When dolomite (calcium magnesium carbonate) is calculated with r2SCAN with HSE06 band edges (remark: only lower bounds), the p-type limit of E_F − E_V is 0.56 eV and the n-type doping limit (E_CBM − E_F) is 2.11 eV.

We ran r2SCAN+rVV10 with HSE06 band edges on CdZn3Te4 [P-43m] and found that its p-type limit of E_F − E_V is -0.52 eV and its n-type doping limit (E_CBM − E_F) is 0.24 eV.

When wollastonite (calcium metasilicate) [P-1] is calculated with r2SCAN with HSE06 band edges (remark: only lower bounds), the p-type limit of E_F − E_V is 0.95 eV and the n-type doping limit (E_CBM − E_F) is 0.61 eV.

When Cu2CdSnS4 [Pmn21] is calculated with r2SCAN with HSE06 band edges, the p-type limit of E_F − E_V is 0.21 eV and the n-type doping limit (E_CBM − E_F) is 0.21 eV.